Calculated properties

Q: What does r2SCAN meta-GGA give for LiHg3 [P63/mmc]?
A: The magnetic moment is 0.00 μB per formula unit.

Task: estimate the r2SCAN meta-GGA result for Li3 O3 Rh1 [P-1].
Answer: magnetic moment 0.00 μB per formula unit